First-principles data

r2SCAN run on intermetallic Ti3Nb2Mn6Zn [P-1] finished: states at Fermi level = 0.68 per eV per atom